O6Sn2Ti (P42/mnm) by r²SCAN => ε_s 23.3
CdK2S4Sn (I-42m), under biaxial strain of +1% in the (110) plane by r²SCAN => ε_s 8.6
quadruple perovskite CaCu3O12Ti4 by r²SCAN and HSE06 => ε_s 138.0; vs expt.: static permittivity 110 (ceramic, bulk grain response, low temperature, approximate, about 90% dense, impedance spectroscopy)
AlNaS2 (R3m) by PBEsol => ε_s 11.7
AlAs2Ga2P (I-4m2), uniaxially strained by +2% along [100] by PBEsol (remark: doubtful) => ε_s 13.4
2H-CuO2Sc (P63/mmc) by PBEsol => ε_s 13.6
Sr7Ir4O19 (P-1) by r²SCAN and HSE06 => ε_s 20.7
B2PbS4 (I422) by PBEsol => ε_s 22.5
Bi10O24Se3 (C2) by r²SCAN => ε_s 30.1
Na4Cl3Br (Pm-3m) by AM05 => ε_s 7.5
La3InSe6 (Cmc21) by r²SCAN and r²SCAN+rVV10 => ε_s 13.6
BiOPSr4 (I4mm) by PBEsol (remark: doubtful) => ε_s 25.6